r2SCAN+U predicts that ZnMnO(AsO4) [Pnma] has a mean Zn Bader volume of 11.7 Å³, a mean Mn Bader volume of 8.0 Å³, a mean As Bader volume of 7.7 Å³ and a mean O Bader volume of 14.8 Å³.
r2SCAN+U predicts that CsCuNiF5 [Imma] has an E_VBM − E_VBM(opposite spin) of 0.03 eV and an opposite-spin conduction band edge above the CBM of 2.01 eV.
r2SCAN+U gives Sr2TiTaO6 [P4/mmm] a maximum local spin magnetic moment μ_spin within a sphere of 0.45 μB.
r2SCAN+D3(BJ) gives Sc3ZrO6 [P2_1/m] an electronic density of states near the Fermi level (within about 0.4 eV) of 0.093 states/eV per atom.
r2SCAN gives ordered Rb0.5Na0.5Br [R-3m] a directional harmonic mean hole mass ⟨1/m_h*⟩⁻¹ of 1.404 m0.
r2SCAN+rVV10 with HSE06 band edges predicts that P42/mnm TaO2(100) on P4/nmm ThOTe(001) (remark: this method failed a lab check: a barrier's change between two metals on one substrate) has an electron Schottky barrier of -0.09 eV and a hole Schottky barrier of 0.63 eV.
r2SCAN gives BaRh(PO4)2 [C2/m] a spontaneous magnetization of 0.072 T and a spin polarization at the Fermi level of -99 %.
r2SCAN + SOC predicts that Ta2NiRuSn2 [I-42d] (remark: The undoped crystal's own electrons and holes change the coefficient by 10 μV/K or more up to 10¹⁹ per cm³ at 600 K and up to 10²⁰ at 900 K, and the second set's often at heavier doping and lower temperature too. Those values, of which some even have their sign reversed, hang on the gap, and on giving electrons and holes the same relaxation time. HSE06 gives these bands a gap of 0.64 eV) has a S (undoped, 300 K) of 24 uV/K, a S (undoped, 600 K) of -39 uV/K and a S (undoped, 900 K) of -85 uV/K.
PBEsol gives FeCuSb [P4/nmm] a minority-spin electron-phonon coupling constant λ of 0.12 and a λ_tr (minority spin) of 0.15.
r2SCAN predicts that Pd4PtIn [Cmmm] has an ε_2 at 3 eV excluding the intraband (Drude) term of 11 and an ε_2 at 5 eV excluding the intraband (Drude) term of 5.6.
r2SCAN predicts that Mg2ZrO4 [P4122] has a mean atomic volume of 11.8 Å^3/atom.
r2SCAN+rVV10 predicts that an orthorhombic YF3(101)/rhombohedral YOF(0001) junction has an ideal work of separation (W_sep) of 0.82 J/m^2, a minimum interfacial distance of 2.26 angstrom and an interfacial dipole of 0.52 eV.
HISS+SOC predicts that ordered Cs0.25K0.25Li0.5Cl [Cmmm] (remark: doubtful: the cell and its end members may not have kept one structure) has an excess enthalpy over a mechanical mixture of Cmmm CsK3Cl4 and Cmmm CsLi3Cl4 of 118.0 meV atom⁻¹.
r2SCAN+U gives Zn2CrF6 [P2_1/c] a magnetic moment per atom of 0.44 μB/atom.
r2SCAN + SOC predicts that RbTi2Cl6 [C2/m] has a μ₀M_spin of 0.14 T.
r2SCAN gives PdCu2Zn [I-4m2] a bulk resistivity times mean free path along the axis where the product is largest of 11.1 ×10⁻¹⁶ Ω m².